First-principles data

vdW-DF-C09 run on NiPtBi2 (P-3m1) finished: cell volume = 85.00 Å³, number of formula units Z = 1
r2SCAN meta-GGA run on NaBaBr₃ (Pnma) finished: cell volume (20 atoms) = 647.8 Å³
DFT (PBE) run on dititanium carbide (R-3m) finished: cell volume (hexagonal axes) = 119.5 Å³, number of atoms in the cell = 9
r2SCAN meta-GGA run on Rb4KF5 (I4/m) finished: cell volume = 433.2 Å³, number of atoms in the cell = 20, volume per atom = 21.66 Å³
PET-MAD-S 1.6 (machine-learned potential) run on Sc5Au (C2/m) finished: cell volume (Z = 2) = 279.0 Å³, volume per atom = 23.25 Å³
revTPSS run on Sn₆SSeTe₄ (P-3m1) finished: cell volume = 352.2 Å³, number of atoms in the cell = 12
DFT (PBEsol) run on Zr₄B₆S (P6₃/mmc) finished: cell volume (22 atoms) = 248.2 Å³
r2SCAN+rVV10 run on BiS2 (C2/m) finished: cell volume (Z = 8) = 576.2 Å³, volume per atom = 24.01 Å³
SevenNet-l3i5 (machine-learned potential) run on Pt₄Ge₃Si₃ (P-6m2) finished: cell volume = 171.9 Å³, number of formula units Z = 1, volume per atom = 17.19 Å³
r2SCAN+rVV10+SOC run on FeNi₂Te₄ (C2/m) finished: cell volume (14 atoms) = 275.3 Å³
SevenNet-0 (machine-learned potential) run on Mg₃CdAg₂ (P4/mmm) (remark: doubtful: it relaxed to a cell whose proportions differ from the given one's by over 8%) finished: cell volume = 116.6 Å³, number of formula units Z = 1
DFT (PBEsol) run on Mn₂SbN (P-6m2) (remark: not the ground state) finished: cell volume (Z = 1) = 49.34 Å³
rev-vdW-DF2 run on CO2-III (Cmce) finished: cell volume = 170.2 Å³, number of atoms in the cell = 12
HSE12s+SOC run on Mg4PdTl (I422) finished: cell volume (12 atoms) = 254.9 Å³
r2SCAN+U run on BaNi₂F₆ (Pnma) finished: cell volume = 500.8 Å³, number of formula units Z = 4
HSE06 hybrid DFT run on Mn₃Co₅RuBi₃ (Imm2) finished: cell volume = 379.4 Å³, number of formula units Z = 2, volume per atom = 15.81 Å³